DFT results

Ca2Ag4Al3 in Cmce / DFT (r2SCAN) / principal component of the electric field gradient at the calcium site: 0.90 ×10²¹ V/m² / η_Q(Ca): 0.07 / absolute value of eQV_zz/h at the calcium nucleus: 0.891 MHz / highest Ca NQR frequency: 0.191 MHz
NdAg2In in Fm-3m / DFT (r2SCAN) / largest phonon frequency in the Brillouin zone: 146 1/cm / mean phonon frequency: 90 1/cm / T_D derived from the average phonon frequency: 173 K / maximum phonon gap: 12 1/cm / ZPVE: 16.7 meV per atom / heat capacity per unit mass at constant volume and 298 K: 0.206 J g⁻¹ K⁻¹
Ta3Ru4Sn in Pmmm / DFT (r2SCAN) / mean imaginary dielectric constant ε₂ due to interband transitions at wavelengths of 800 to 2500 nm: 20
film of trigonal Sb2Te(0001) on trigonal BaZnO2(0001) / r²SCAN+rVV10 with HSE06 band edges (remark: this method failed a lab check: a barrier's change between two metals on one substrate) / barrier height Φ_Bn: 1.81 eV / barrier height Φ_Bp: 2.17 eV
Hf2Ta2C3 in No. 12 / DFT (r2SCAN) / absorptive part of the interband relative permittivity at 3 eV: 12 / absorptive part of the interband relative permittivity at 5 eV: 9.8
Li6Sr3Nb2O11 in No. 51 / DFT (r2SCAN) / u_rms(Nb) along a at 298 K: 0.064 Å / root-mean-square displacement of niobium atoms along b at 298 K: 0.061 Å / rms displacement of Nb along c at 298 K: 0.063 Å / u_rms(O) along a at 298 K: 0.088 Å / root-mean-square displacement of oxygen atoms along b at 298 K: 0.083 Å / rms displacement of O along c at 298 K: 0.086 Å
Pt3ZnSi5 in No. 15 / DFT (r2SCAN) / reflectance at a wavelength of 450 nm: 35 % / reflectance at a wavelength of 550 nm: 41 % / reflectance at a wavelength of 633 nm: 51 % / reflectance at a wavelength of 650 nm: 53 %
I4/mmm In(001) on Pnma Ca2GeO4(100) / r²SCAN+rVV10 with HSE06 band edges (remark: this method failed a lab check: a barrier's change between two metals on one substrate) / barrier height Φ_Bn: 1.55 eV / barrier height Φ_Bp: 3.90 eV
Sr2MgIn2 in No. 12 / DFT (r2SCAN) / V/N: 33.0 Å³/atom
sinoite (Si2N2O), H–H complex (H_i–H_i) / hybrid DFT (HSE06) (remark: the host may rearrange around H_i–H_i(-2)) / binding energy of the complex (H_i′ + H_i′ → (H_i–H_i)′′, energy cost of separating the pair): -0.12 eV
cubic Nb3Ge(100)/trigonal Ta2C(0001) / r²SCAN+rVV10 / interfacial work of separation: 4.88 J m⁻² / shortest film–substrate distance: 2.73 Å / contact potential difference V_CPD: -0.95 eV
W2PdPt3 in No. 25 / DFT (r2SCAN) / bare plasma frequency ω_pl: 5.57 eV / rms band velocity at the Fermi level: 5.67 ×10⁵ m/s / bulk resistivity × electron mean free path: 9.71 ×10⁻¹⁶ Ω m² / ω_p,min: 3.51 eV / ω_p,max: 7.47 eV / product of bulk resistivity and mean free path (ρ_0λ) along the optimal axis: 5.70 ×10⁻¹⁶ Ω m²